{"formula": "cubic intermetallic IrBe", "sg": "Pm-3m", "xc": "r²SCAN", "bulk modulus B0 [GPa]": 271}